DFT results

DFT (r2SCAN) gives TaNb2W2Mo (space group Cmmm, orthorhombic) a cell volume V of 200.8 Å³, a number of atoms in the cell of 12 and a volume per atom of 16.73 Å³. rev-vdW-DF2 gives PbSnBr4 (space group R-3m, rhombohedral) a cell volume (hexagonal axes) of 625.0 Å³ and a number of atoms in the cell of 18. r²SCAN+rVV10 predicts that Cs2ZrSnTe4 (space group P2/m, monoclinic) has a unit cell volume of 301.0 Å³ and a number of atoms in the cell of 8. DFT (r2SCAN) gives Sr6Ge5N2 (space group Pmmn, orthorhombic) a unit-cell volume of 659.4 Å³ and a number of atoms in the cell of 26. DFT (r2SCAN) gives Hf8MnCo2 (space group C2/m, monoclinic) a cell volume V (Z = 2) of 412.1 Å³. EAM (force field) gives Pd7Ag6 (space group R-3m, rhombohedral) a cell volume (hexagonal axes) of 641.2 Å³ and a number of atoms in the cell of 39. DFT (PBEsol) gives ZrTi3Si2Ge2 (space group Pmm2, orthorhombic) a cell volume (8 atoms) of 126.6 Å³. SevenNet-0 (machine-learned potential) predicts that Y2Cu2Ga (space group Cmmm, orthorhombic) has a unit-cell volume (10 atoms) of 201.4 Å³. r²SCAN+rVV10 gives Mo3Se2S2Te2 (space group Cm, monoclinic) a unit cell volume of 384.0 Å³ and a number of formula units Z of 2. PET-OMAD-S (machine-learned potential) predicts that Ti2C (space group R-3m) has a unit cell volume (hexagonal axes, 9 atoms) of 116.4 Å³. EAM (force field) gives W2Ta3Ni (space group P4/mmm, tetragonal) a unit-cell volume of 96.78 Å³ and a number of formula units Z of 1. DFT (r2SCAN) gives VMoN2 (space group P63/mmc) a unit cell volume of 77.04 Å³, a number of formula units Z of 2 and a volume per atom of 9.630 Å³. PET-MAD-S 1.6 (machine-learned potential) predicts that Sc5Ag4Tl (space group P4/mmm) has a cell volume V of 206.0 Å³ and a number of formula units Z of 1. MACE-MPA-0 (machine-learned potential) predicts that TaRu (space group R-3m, rhombohedral) has a conventional cell volume (hexagonal axes) of 97.29 Å³, a number of formula units Z of 3 and a volume per atom of 16.21 Å³. r²SCAN+rVV10 predicts that Sr3B2Se6 (space group Pnnm, orthorhombic) has a unit-cell volume (22 atoms) of 639.8 Å³. hybrid DFT (HSE06) gives SrGa2Te4 (space group I-4, tetragonal) a conventional cell volume of 493.5 Å³ and a number of formula units Z of 2. PET-OMAD-S (machine-learned potential) predicts that TaSiC2 (space group P6_3mc, hexagonal) has a unit-cell volume (Z = 2) of 97.55 Å³ and a volume per atom of 12.19 Å³. r²SCAN+D3(BJ) predicts that ScSiSe3 (space group R-3, rhombohedral) has a unit cell volume (hexagonal axes, Z = 6) of 725.6 Å³. r²SCAN+D3(BJ)-ATM gives RbAgH2Br4 (space group I222, orthorhombic) a unit cell volume of 434.1 Å³ and a number of formula units Z of 2. DFT (r2SCAN) predicts that MgCd3O4 (space group P-43m, cubic) has a unit-cell volume of 121.4 Å³ and a number of atoms in the cell of 8. revPBE0 predicts that CsScMnCl6 (space group P312, trigonal) has a conventional cell volume of 309.0 Å³, a number of atoms in the cell of 9 and a volume per atom of 34.33 Å³. MEAM (force field) predicts that face-centered cubic Zr has a unit cell volume (4 atoms) of 93.13 Å³. MACE-MPA-0 (machine-learned potential) gives HfZrC2 (space group P4/mmm, tetragonal) a cell volume of 51.58 Å³ and a number of formula units Z of 1. EAM (force field) predicts that Fe2Co3 (space group R-3m, rhombohedral) has a volume of the conventional unit cell (hexagonal axes) of 169.6 Å³ and a number of atoms in the cell of 15.